{"formula": "Pb2Se5", "sg": "P1", "case": "interstitial S", "xc": "the study of a defect (r²SCAN+rVV10, against HSE06's band edges)", "formation energy of the defect with the Fermi level at mid-gap, under growth conditions that favour it [eV]": 0.52, "energy to form the interstitial from its elemental reservoir at a mid-gap Fermi level [eV]": 0.52}
{"formula": "KNb4O5F", "sg": "P4/mmm", "xc": "r2SCAN", "(ρλ)_max (worst transport axis) [×10⁻¹⁶ Ω m²]": 189}
{"formula": "CsK3Cd2Pb2", "sg": "Pm", "xc": "r²SCAN shifted to the HSE06 gap", "calculated onset–gap separation (E_onset − E_gap) [eV]": 0.36, "optical absorption edge at 10 μm⁻¹ (direct transitions only) [eV]": 1.42, "direct absorption coefficient at 589 nm [per μm]": 73, "η_max of an ideal 0.5 μm thick solar cell (direct transitions only) [%]": 4.2}
{"formula": "(001)-oriented GeNTe surface", "sg": "C2/m", "case": "top layer Te, then Ge, from the bulk band edges", "xc": "HSE06", "surface ionisation energy [eV]": 4.24}
{"formula": "Ag5Zn3", "sg": "P2/m", "xc": "r2SCAN", "volumetric mass density [g/cc]": 9.534, "nearest-neighbor distance averaged over all atoms [Å]": 2.690, "unit-cell parameter a [Å]": 6.974, "lattice constant b [Å]": 2.946, "unit-cell parameter c [Å]": 7.031, "conventional unit cell angle β [deg]": 117.5}
{"formula": "GeAs2O7", "sg": "P-1", "xc": "r2SCAN", "static dielectric constant κ": 7.2}
{"formula": "CrTa3S6", "sg": "P6_322", "xc": "r2SCAN", "3d-projected electron count per Cr site in the occupied bands": 4.8, "centroid of the occupied Cr 3d PDOS (EF = 0) [eV]": -3.18, "5d-projected electron count per Ta site in the occupied bands": 4.0, "3p-projected electron count per S site in the occupied bands": 4.5, "centroid of the occupied S 3p PDOS (EF = 0) [eV]": -4.67}
{"formula": "Rb2TbYS4", "sg": "P2/m", "xc": "r²SCAN+rVV10", "remark": "4f levels left out", "calculated VBM–CBM gap [eV]": 2.61}
{"formula": "BaSr2Ni", "sg": "Pnna", "xc": "r2SCAN", "avg. Bader charge (Ba) [e]": 0.74, "avg. Bader charge (Sr) [e]": 0.65, "avg. Bader charge (Ni) [e]": -2.04}
{"formula": "MgSiAsP", "sg": "I2_12_12_1", "case": "O-for-As substitution", "xc": "r²SCAN with HSE06 band edges", "number of unpaired spins in charge state +1": 0.00, "number of unpaired spins in charge state 0": 1, "number of unpaired spins in charge state -1": 0.00}
{"formula": "YScSe2", "sg": "P4/mmm", "case": "neutral Sc-on-Se antisite (next to 4 Sc and 2 Y), 32-atom supercell", "xc": "PBEsol", "DOS within ~0.4 eV of EF [states/eV per atom]": 0.629}
{"formula": "Mg8Pd2Pt", "sg": "Immm", "xc": "r2SCAN", "C11 [GPa]": 110, "C12 [GPa]": 56.2, "C13 [GPa]": 55.1, "C22 [GPa]": 89.9, "C23 [GPa]": 62.7, "C33 [GPa]": 94.5}
{"formula": "NaZnPO4 (sodium zinc orthophosphate)", "sg": "P2_1/c", "case": "Zn vacancy", "xc": "r²SCAN with HSE06 band edges", "charge-state transition level (−/2−) referenced to the VBM [eV]": 2.64, "charge-state transition level (−/2−) under the CBM [eV]": 3.23}
{"formula": "Li3B3As2O9", "sg": "P2_1/c", "xc": "r²SCANh", "calculated VBM–CBM gap [eV]": 5.37}
{"formula": "NbCu7", "sg": "Fm-3m", "xc": "PBEsol", "total magnetic moment per atom [μB per atom]": 0.20}
{"formula": "C6H7BrO3", "sg": "P2_12_12_1", "xc": "r²SCAN+rVV10", "me* [mₑ]": 2.50}
{"formula": "Ba6Ag2Zn", "sg": "Fmmm", "xc": "r²SCAN+rVV10", "C_abs/V of a small sphere in water (400–700 nm) [μm²/μm³]": 38, "C_abs/V of a small sphere in water (700–1350 nm) [μm²/μm³]": 7.5}
{"formula": "KV(HPO3)2", "sg": "Cmc2_1", "xc": "r²SCAN+U", "H–P nearest-neighbor distance [Å]": 1.39, "P–O nearest-neighbor distance [Å]": 1.52, "V–O nearest-neighbor distance [Å]": 1.99, "K–O nearest-neighbor distance [Å]": 2.90}
{"formula": "Tl2InNpI6", "sg": "R3", "xc": "r²SCAN+rVV10", "Np–I nearest-neighbor distance [Å]": 3.11, "In–I nearest-neighbor distance [Å]": 3.37, "Tl–I nearest-neighbor distance [Å]": 3.45}
{"formula": "HfFe2Si2", "sg": "I4/mmm", "case": "spin-restricted", "xc": "r2SCAN", "cell volume per atom [Å³/atom]": 13.3}
{"formula": "Sc2HfTiRu2Co2", "sg": "P4mm", "case": "1 + 1 superlattice", "xc": "SevenNet-l3i5 (machine-learned potential)", "cell volume per atom [Å³/atom]": 15.6}
{"formula": "Li3LaY2Te6", "sg": "C2/m", "xc": "r²SCAN+rVV10", "E_above_hull [meV atom⁻¹]": 14, "cohesive energy Ec [eV atom⁻¹]": 4.28, "volumetric mass density [g/cc]": 5.19, "formation energy with SOC [eV atom⁻¹]": -1.540}
{"formula": "monolayer MoTeSe stacked on monolayer PtTeS", "xc": "r²SCAN+rVV10", "adhesion energy [meV/Å^2]": 16.73, "interlayer distance [Å]": 3.33, "interface dipole (ID) [eV]": -0.225}
{"formula": "BaV2(P2O7)2", "sg": "C2/c", "xc": "r²SCAN+U", "5p-projected electron count per Ba site in the occupied bands": 6.0, "Ba 5p-band center vs. VBM (occupied states) [eV]": -12.14, "3d-projected electron count per V site in the occupied bands": 3.0, "V 3d-band center vs. VBM (occupied states) [eV]": -2.29, "3p-projected electron count per P site in the occupied bands": 1.1, "P 3p-band center vs. VBM (occupied states) [eV]": -6.82}
{"formula": "SrMg3SiN4", "sg": "I41/a", "case": "P on Si's site, in the growth that favours it most", "xc": "r²SCAN with HSE06 band edges", "formation energy (charge +1, Fermi level at VBM) [eV]": -2.16, "formation energy (charge 0, Fermi level at VBM) [eV]": 1.26, "formation energy (charge -1, Fermi level at VBM) [eV]": 5.01}
{"formula": "ordered Ba0.5Sr0.5S", "sg": "R-3m", "case": "evaluated at temperature T = 300 K", "xc": "r²SCAN+rVV10", "cubic anharmonic force as a percentage of the harmonic force at classical thermal displacements": 19, "percent of heat-carrying phonon scattering due to four-phonon processes": 7, "percentage contribution of tunneling to thermal conductivity": 1}
{"formula": "Fe2As3S", "sg": "Pm", "xc": "r2SCAN", "shear modulus [GPa]": 102, "modulus of elasticity [GPa]": 238, "Poisson's ratio ν": 0.17, "volumetric mass density [g/cc]": 6.81, "bulk modulus (K) [GPa]": 111, "A^U": 1.4}
{"formula": "Zr3C", "sg": "P-3m1", "xc": "r2SCAN", "volumetric mass density [g/cc]": 6.23, "cohesive energy Ec [eV atom⁻¹]": 6.65, "density of states at the Fermi level [per eV per atom]": 0.728}
{"formula": "K2Pd(IO3)6", "sg": "R-3", "xc": "r2SCAN", "average volume of potassium atoms by Bader partitioning [Å³]": 19.5, "average volume of palladium atoms by Bader partitioning [Å³]": 10.9, "average volume of iodine atoms by Bader partitioning [Å³]": 16.2, "average volume of oxygen atoms by Bader partitioning [Å³]": 14.9}
{"formula": "junction between In0.25Al0.75As0.375P0.625 and Ge on GaAs(110)", "xc": "HSE06+SOC", "valence-band edge of In0.25Al0.75As0.375P0.625 above that of Ge [eV]": -1.283, "calculated Eg(In0.25Al0.75As0.375P0.625) [eV]": 2.006, "calculated Eg(Ge) [eV]": 0.711}
{"formula": "ZrNi2ZnAl4", "sg": "I4/mmm", "xc": "r2SCAN", "average volume of zirconium atoms by Bader partitioning [Å³]": 15.6, "average volume of nickel atoms by Bader partitioning [Å³]": 20.4, "average volume of zinc atoms by Bader partitioning [Å³]": 17.6, "average volume of aluminum atoms by Bader partitioning [Å³]": 10.3}
{"formula": "RuTe2(100) (Pa-3)/CaSe(100) (Fm-3m) junction", "xc": "r²SCAN+rVV10 with HSE06 band edges", "valence-band edge of RuTe2 above that of CaSe [eV]": -0.286, "conduction-band edge of RuTe2 above that of CaSe [eV]": -2.43}